First-principles data

barium hexafluorohafnate (No. 148)
functional: r²SCAN
barium p-band centre (occupied states only): -8.15 eV
energy of the F p band bottom relative to the Ba p band top: 4.73 eV